DFT results

interface of In₀.₂₅Ga₀.₇₅As grown on (001) GaAs | HSE | Ev(In₀.₂₅Ga₀.₇₅As) - Ev(GaAs) 0.12 eV | Ec(In₀.₂₅Ga₀.₇₅As) - Ec(GaAs) -0.24 eV